With r²SCAN+rVV10, we obtain for CaRh2O4 (Pnma) a unit-cell volume (Z = 4) of 300.2 Å³. Calculations on spinel Y2CdS4 (Fd-3m) with r²SCAN yield a unit-cell volume (56 atoms) of 1422 Å³ and a volume per atom of 25.40 Å³. Calculations on TaMo2 (P-3m1) with r²SCAN yield a unit-cell volume (Z = 2) of 97.80 Å³ and a volume per atom of 16.30 Å³. With OFR2, we obtain for MgBr₂ (P-3m1) a unit-cell volume (3 atoms) of 79.11 Å³. Calculations on SrCa3S4 (P4/mmm) with GGA-PBEsol yield a unit-cell volume (8 atoms) of 187.9 Å³ and a volume per atom of 23.49 Å³. Calculations on InRhCe (P-62m) with GGA-PBEsol yield a unit-cell volume of 190.0 Å³, a number of atoms in the cell of 9 and a volume per atom of 21.11 Å³. With SevenNet-0 (machine-learned potential), we obtain for VP2 (C2/m) a unit-cell volume (Z = 4) of 164.5 Å³ and a volume per atom of 13.71 Å³. Calculations on ZrCaN₂ (P4/nmm) with PET-OMat-S (machine-learned potential) yield a unit-cell volume of 130.1 Å³ and a number of atoms in the cell of 8. With MACE-MPA-0+D3(BJ) (machine-learned potential), we obtain for TaLaO₄ (P-4m2) a unit-cell volume of 74.12 Å³ and a number of formula units Z of 1. Calculations on Ru6Zn4SiGe (C2/m) with HSEsol yield a unit-cell volume of 309.4 Å³, a number of atoms in the cell of 24 and a volume per atom of 12.89 Å³. Calculations on V₂TiZrN₄ (P2/m) with GGA-PBE (remark: doubtful) yield a unit-cell volume (8 atoms) of 78.55 Å³. With MACE-MPA-0+D3(BJ) (machine-learned potential), we obtain for ZnCdMg₂O₄ (Pmmm) a unit-cell volume of 85.11 Å³, a number of formula units Z of 1 and a volume per atom of 10.64 Å³. Calculations on CoCa₂O₄ (P2₁/c) with r²SCAN+U yield a unit-cell volume of 166.7 Å³ and a number of formula units Z of 2. With r²SCAN, we obtain for Ga₂BP₃ (Imm2) a unit-cell volume of 204.7 Å³ and a number of formula units Z of 2. With SCAN, we obtain for Ga₂Sr (P6/mmm) a unit-cell volume (3 atoms) of 76.75 Å³. Calculations on GaTi₃ (Pm-3n) with r²SCAN yield a unit-cell volume (Z = 2) of 129.3 Å³. With r²SCAN, we obtain for Pt₈Co₂Ge (P4/mmm) a unit-cell volume (11 atoms) of 166.8 Å³. With r²SCAN, we obtain for BaNbVO6 (Pc) a unit-cell volume (18 atoms) of 243.5 Å³. Calculations on UCs₂S₂F₂ (C2/m) with r²SCAN+rVV10 yield a unit-cell volume (14 atoms) of 389.5 Å³. With PET-MAD-S 1.6 (machine-learned potential), we obtain for GaCuAsBr (R3m) a unit-cell volume (hexagonal axes, 12 atoms) of 279.0 Å³ and a volume per atom of 23.25 Å³. Calculations on Hf2TiV3In2C2 (Fmmm) with vdW-DF2 yield a unit-cell volume of 651.8 Å³ and a number of atoms in the cell of 40. Calculations on Ti₆O (P-31m) with LDA yield a unit-cell volume of 100.5 Å³, a number of formula units Z of 1 and a volume per atom of 14.36 Å³. Calculations on V3Fe2Co3 (Pm) with GGA-PBEsol (remark: doubtful) yield a unit-cell volume of 88.84 Å³ and a number of atoms in the cell of 8. With r²SCAN, we obtain for PdNaH₂ (R-3m) a unit-cell volume (hexagonal axes, Z = 3) of 122.5 Å³. With GGA-PBE, we obtain for AuCr₆Ge₄ (R-3m) a unit-cell volume (hexagonal axes) of 458.4 Å³ and a number of atoms in the cell of 33. Calculations on Re2BrCl7 (P2/c) with r²SCAN+rVV10 yield a unit-cell volume (20 atoms) of 487.4 Å³. Calculations on TlCs₂F₅ (Cmcm) with r²SCAN yield a unit-cell volume (Z = 4) of 772.8 Å³ and a volume per atom of 24.15 Å³. Calculations on GeSe (R3m) with rev-vdW-DF2 yield a unit-cell volume (hexagonal axes, Z = 3) of 143.7 Å³ and a volume per atom of 23.94 Å³. Calculations on NaBiO3 (Cmcm) with r²SCAN yield a unit-cell volume (Z = 4) of 263.8 Å³ and a volume per atom of 13.19 Å³. Calculations on CuAl6 (C2/m) with LDA yield a unit-cell volume (14 atoms) of 210.9 Å³. Calculations on CuHgInTe3 (P1) with MACE-MPA-0 (machine-learned potential) yield a unit-cell volume (Z = 1) of 199.0 Å³. With HSE12s, we obtain for AgAu₃ (Cmmm) a unit-cell volume of 140.9 Å³ and a number of formula units Z of 2.